PBEsol run on Rb2GeClBr3 (space group Immm, No. 71) (remark: doubtful) finished: mean electronic relative permittivity = 5.021, long-wavelength refractive index (mean over directions) = 2.241
r2SCAN run on KAs3 (space group I4/mcm, No. 140) (remark: doubtful: it relaxed to a cell whose proportions differ from the given one's by over 8%) finished: mean electronic relative permittivity = 7.867, long-wavelength refractive index (mean over directions) = 2.805
r2SCAN run on ordered MgS0.6Te0.4 (space group Imm2, No. 44) finished: mean electronic relative permittivity = 4.411, long-wavelength refractive index (mean over directions) = 2.100
PBEsol run on CsRbCdSnCl6 (space group R3, No. 146) finished: mean electronic relative permittivity = 3.949, long-wavelength refractive index (mean over directions) = 1.987